DFT-r2SCAN run on cubic Al3InP4 (P-43m) finished: conduction band edge slope dE_c/dT at 300 K with fixed lattice parameters = -0.17 meV/K, zero-point renormalization of the conduction band minimum at fixed lattice parameters = -42 meV, electron–phonon renormalisation of the conduction band minimum at 300 K with fixed lattice parameters = -75 meV
DFT-r2SCAN run on cubic Sc2MgTe4 (Fd-3m) finished: valence band edge slope dE_v/dT at 300 K with fixed lattice parameters = 0.13 meV/K, ZPR_v at fixed lattice constants = 26 meV, valence band edge shift at 300 K (fixed lattice) = 55 meV
DFT-r2SCAN run on MgHgSeS (R3m) finished: conduction band edge slope dE_c/dT at 300 K with fixed lattice parameters = 0.03 meV/K, zero-point renormalization of the conduction band minimum at fixed lattice parameters = -24 meV, electron–phonon renormalisation of the conduction band minimum at 300 K with fixed lattice parameters = -9 meV
DFT-r2SCAN run on HT-clinoenstatite MgSiO3 finished: conduction band edge slope dE_c/dT at 300 K with fixed lattice parameters = -0.32 meV/K, zero-point renormalization of the conduction band minimum at fixed lattice parameters = -245 meV, electron–phonon renormalisation of the conduction band minimum at 300 K with fixed lattice parameters = -291 meV